beta-AgGaO₂ by r2SCAN (remark: signs depend on the cell's orientation) → SHG coefficient d33 -116 pm/V, SHG coefficient d32 9.45 pm/V, SHG coefficient d31 6.95 pm/V
ordered W₀.₇₅Mo₀.₂₅Se₀.₅S₁.₅ (No. 156) by r2SCAN (remark: signs depend on the cell's orientation) → SHG coefficient d33 -2.06 pm/V, SHG coefficient d31 -1.97 pm/V, SHG coefficient d22 -0.99 pm/V
Sr₂ScAlO₅ (No. 46) by r2SCAN (remark: signs depend on the cell's orientation) → SHG coefficient d33 0.60 pm/V, SHG coefficient d32 -0.40 pm/V, SHG coefficient d31 -0.37 pm/V
Cu₂CdSiSe₂S₂ (No. 42) by r2SCAN (remark: signs depend on the cell's orientation) → SHG coefficient d32 28.6 pm/V, SHG coefficient d33 18.9 pm/V, SHG coefficient d31 -0.94 pm/V
Ca10V6O25 (P-6) by r2SCAN (remark: signs depend on the cell's orientation) → SHG coefficient d11 -1.34 pm/V, SHG coefficient d22 0.75 pm/V
Al₂CTe (No. 122) by r2SCAN (remark: signs depend on the cell's orientation) → SHG coefficient d14 -22.1 pm/V
ScAsO₃ (No. 160) by r2SCAN (remark: signs depend on the cell's orientation) → SHG coefficient d33 6.22 pm/V, SHG coefficient d22 6.13 pm/V, SHG coefficient d31 -1.23 pm/V
AlPS₄ (No. 112) by r2SCAN (remark: signs depend on the cell's orientation) → SHG coefficient d14 7.40 pm/V
ordered In₀.₈₇₅Ga₀.₁₂₅P (No. 216) by r2SCAN (remark: signs depend on the cell's orientation) → SHG coefficient d14 -68.1 pm/V
SrB₄O₇ (No. 31) by r2SCAN (remark: signs depend on the cell's orientation) → SHG coefficient d33 -1.59 pm/V, SHG coefficient d31 0.90 pm/V, SHG coefficient d32 0.63 pm/V
Sr(OH)Cl (No. 186) by r2SCAN (remark: signs depend on the cell's orientation) → SHG coefficient d33 1.23 pm/V, SHG coefficient d31 0.20 pm/V
GeTa₂O₆ (No. 9) by r2SCAN (remark: signs depend on the cell's orientation) → SHG coefficient d33 -3.58 pm/V, SHG coefficient d13 -3.18 pm/V, SHG coefficient d31 -2.76 pm/V, SHG coefficient d11 -2.64 pm/V, SHG coefficient d32 1.09 pm/V, SHG coefficient d12 -0.46 pm/V
MgGaAlTe2Se2 (P1) by r2SCAN (remark: signs depend on the cell's orientation) → SHG coefficient d14 33.7 pm/V, SHG coefficient d23 12.9 pm/V, SHG coefficient d22 11.3 pm/V, SHG coefficient d32 -8.19 pm/V, SHG coefficient d12 -4.56 pm/V, SHG coefficient d33 -4.39 pm/V
ordered CdTe₀.₂S₀.₈ (No. 119) by r2SCAN (remark: signs depend on the cell's orientation) → SHG coefficient d31 -19.2 pm/V
Na6WP4 (P63mc) by r2SCAN (remark: signs depend on the cell's orientation) → SHG coefficient d33 62.5 pm/V, SHG coefficient d31 3.37 pm/V
In3AlP4 (P-43m) by r2SCAN (remark: signs depend on the cell's orientation) → SHG coefficient d14 46.1 pm/V